compound & symmetry & method & result \\
\hline
tetragonal PbTh$_{2}$N$_{2}$ & #139 & r2SCAN & density 9.71 g/cm³; energy above competing phases -24 meV/atom; cohesive energy 6.41 eV/atom; states at Fermi level 0.46 per eV per atom \\
BaCdSbCl & P4/nmm & r2SCAN & density 5.52 g/cm³; energy above competing phases 24 meV/atom; cohesive energy 3.26 eV/atom \\